Simulation summary

| Compound | Space group | Functional | Result |
|---|---|---|---|
| LaNiBi | F-43m | LDA | unit cell volume 284.9 Å³; number of atoms in the cell 12 |
| GaCl (gallium monochloride) | Cmcm | r²SCAN | volume of the unit cell (Z = 4) 198.6 Å³ |
| CoNi3 | R-3m | PET-OMat-S (machine-learned potential) | cell volume (hexagonal axes) 129.3 Å³; number of formula units Z 3 |
| Si (silicon) | P2_1/m | PET-OMAD-S (machine-learned potential) | cell volume V 206.1 Å³; number of atoms in the cell 10 |
| Y3O | P6322 | r²SCAN | unit cell volume 187.0 Å³; number of formula units Z 2 |
| Nb3Cr2In | P4_2/mmc | r²SCAN | cell volume 417.6 Å³; number of formula units Z 4 |
| Cs2SiS3 | C2/m | PET-MAD-S 1.6 (machine-learned potential) | unit cell volume (24 atoms) 809.1 Å³ |
| CaYInCl6 | P-31c | r²SCAN+rVV10 | unit-cell volume 554.8 Å³; number of atoms in the cell 18 |
| Ni4Bi2S | Cmcm | r²SCAN+rVV10 | volume of the conventional unit cell 446.3 Å³; number of atoms in the cell 28 |
| Ti2TaRu | P4/mmm | r²SCAN | cell volume 63.72 Å³; number of atoms in the cell 4; volume per atom 15.93 Å³ |
| ScPt5P | P4/mmm | PET-OMat-S (machine-learned potential) | unit cell volume (Z = 1) 110.9 Å³ |
| CsAlTe2 | I4/mcm | r²SCAN | cell volume V (Z = 4) 608.7 Å³ |